DFT results

## In-Sn compound InSn in No. 194
PBE results
volume of the unit cell: 120.4 Å³
number of atoms in the cell: 4

## barium lead tin oxide BaPbSn2O6 in No. 121
SevenNet-0 (machine-learned potential) results
volume of the unit cell (Z = 2): 287.3 Å³